First-principles data

Q: What does RPA@PBEsol give for Ru2Al2Ge in P-3m1 (remark: doubtful: it includes the strain energy of another functional's geometry)?
A: The formation energy from the elements is -0.36 eV atom⁻¹.

Task: estimate the r2SCAN with HSE06 band edges result for CuRe on top of a-SiO$_2$ (remark: a learned potential made the glass; doubtful).
Answer: hole injection barrier 5.293 eV